* Cr2Ni2Se5 (space group P2_1/m, monoclinic): r²SCAN+rVV10 volume of the conventional unit cell (Z = 4) 657.4 Å³
* Mo5V4 (space group C2/m, monoclinic): PBEsol unit-cell volume 255.5 Å³, number of formula units Z 2, volume per atom 14.20 Å³
* AsGaInSb (space group Pmm2, orthorhombic): PBE volume of the conventional unit cell (8 atoms) 238.8 Å³
* AuCaSiZn2 (space group I4mm, tetragonal): PET-OMAD-S (machine-learned potential) cell volume 182.3 Å³, number of atoms in the cell 10
* AgTi2Zn (space group I4/mmm, tetragonal): PBEsol conventional cell volume (8 atoms) 124.7 Å³
* Pb2HgSTeSe (space group Cm): MACE-MPA-0 (machine-learned potential) conventional cell volume (24 atoms) 708.7 Å³, volume per atom 29.53 Å³
* CsLiO6Ta2 (space group Amm2, orthorhombic): PBE unit cell volume 273.6 Å³, number of formula units Z 2
* B2BaHfO6 (space group R-3, rhombohedral): r²SCAN0 unit-cell volume (hexagonal axes) 387.0 Å³, number of formula units Z 3, volume per atom 12.90 Å³
* CdNiTe2 (space group Cm, monoclinic): PET-OMat-S (machine-learned potential) conventional cell volume 230.7 Å³, number of atoms in the cell 8, volume per atom 28.84 Å³
* Ag3CaInSr (space group Cm, monoclinic): r²SCAN cell volume V 303.7 Å³, number of atoms in the cell 12
* hcp Ge: PBEsol cell volume V 36.50 Å³, number of atoms in the cell 2
* Ac2MgS6Sn (space group P2_1/c, monoclinic): r²SCAN unit cell volume (20 atoms) 479.8 Å³
* LaSbTi2O6 (space group R3): PBEsol (remark: doubtful) volume of the conventional unit cell (hexagonal axes) 358.6 Å³, number of atoms in the cell 30
* Cu3Au-type Au3Pd: EAM (force field) unit cell volume (4 atoms) 65.57 Å³
* KMgP (space group P4/nmm, tetragonal): r²SCAN cell volume V (6 atoms) 149.6 Å³
* WZ AlAs: rSCAN cell volume (Z = 2) 91.55 Å³
* BiCd2O6Y (space group R3, rhombohedral): PET-OMat-S (machine-learned potential) unit cell volume (hexagonal axes) 434.4 Å³, number of formula units Z 3
* I4InY (space group C2/m, monoclinic): r²SCAN+rVV10 unit cell volume (12 atoms) 511.1 Å³, volume per atom 42.59 Å³
* AlLaTe2 (space group Pm, monoclinic): PBEsol unit-cell volume (Z = 1) 112.6 Å³, volume per atom 28.15 Å³
* Br6CsGe2Rb (space group Pm, monoclinic): PET-MAD-S 1.6 (machine-learned potential) unit cell volume 378.4 Å³, number of formula units Z 1, volume per atom 37.84 Å³
* MoP (space group Cmcm, orthorhombic): PBEsol unit cell volume (Z = 4) 109.4 Å³, volume per atom 13.68 Å³
* Al3As4In (space group Cmmm, orthorhombic): MACE-MPA-0 (machine-learned potential) cell volume V 314.8 Å³, number of formula units Z 2, volume per atom 19.68 Å³
* MgGa2Se4 (space group I-42m): PBEsol unit cell volume 345.2 Å³, number of atoms in the cell 14, volume per atom 24.66 Å³
* CdHg4S5 (space group I-4m2, tetragonal): Stillinger-Weber (force field) unit cell volume (20 atoms) 501.4 Å³
* KSe4Ta2 (space group P-6m2, hexagonal): PBE unit-cell volume (Z = 2) 361.9 Å³
* Hf2SSe5Zr (space group P3m1, trigonal): rVV10 conventional cell volume 228.0 Å³, number of atoms in the cell 9
* C9H6Cd2Cl3N7 (space group P21): r²SCAN+rVV10 unit-cell volume 703.6 Å³, number of atoms in the cell 54
* CoFe3Li2Nb2P4 (space group P-42m, tetragonal): r²SCAN conventional cell volume 313.2 Å³, number of atoms in the cell 24
* ZrRu2Sb (space group P4/mmm): MS2 unit cell volume (Z = 1) 66.36 Å³
* AlNbO4 (space group P2/c): HSE06 cell volume V (12 atoms) 119.6 Å³
* K4NiO4 (space group C2/m, monoclinic): PET-OMat-S (machine-learned potential) volume of the conventional unit cell 339.7 Å³, number of atoms in the cell 18
* Ca2HfZr3Ir4 (space group C222): PBEsol conventional cell volume (20 atoms) 435.6 Å³, volume per atom 21.78 Å³